When Fr2AgSbCl6 (Fm-3m) is calculated with r²SCAN+rVV10 shifted to the HSE06 gap, the direct absorption at 589 nm is 0.00 per μm and the efficiency of an ideal solar cell 0.5 μm thick by direct absorption is 1.5 %.
We ran r²SCAN+rVV10 shifted to the HSE06 gap on cubic TlCs2SbCl6 (Fm-3m, no. 225) and found that its direct absorption at 589 nm is 4.0 per μm and its efficiency of an ideal solar cell 0.5 μm thick by direct absorption is 24.9 %.
We ran r²SCAN shifted to the HSE06 gap on cubic Cu3Pr3Sb4 (I-43d, no. 220) and found that its direct absorption at 589 nm is 63 per μm and its efficiency of an ideal solar cell 0.5 μm thick by direct absorption is 10.8 %.
When Rb2PaUSe6 (Fm-3m) is calculated with r²SCAN+rVV10 shifted to the HSE06 gap, the direct absorption at 589 nm is 25 per μm and the efficiency of an ideal solar cell 0.5 μm thick by direct absorption is 31.1 %.
We ran r²SCAN shifted to the HSE06 gap on pyrite-type ruthenium(IV) sulfide (Pa-3, no. 205) and found that its direct absorption at 589 nm is 0.00 per μm and its efficiency of an ideal solar cell 0.5 μm thick by direct absorption is 6.2 %.
When cubic Ir2TiMg (Fm-3m, no. 225) is calculated with r²SCAN shifted to the HSE06 gap, the direct absorption at 589 nm is 93 per μm and the efficiency of an ideal solar cell 0.5 μm thick by direct absorption is 14.0 %.
When cubic K3Sb (Fm-3m) is calculated with r²SCAN+rVV10 shifted to the HSE06 gap, the direct absorption at 589 nm is 6.9 per μm and the efficiency of an ideal solar cell 0.5 μm thick by direct absorption is 30.8 %.
We ran r²SCAN+rVV10 shifted to the HSE06 gap on Zn4TeSe3 (P-43m) and found that its direct absorption at 589 nm is 0.00 per μm and its efficiency of an ideal solar cell 0.5 μm thick by direct absorption is 18.5 %.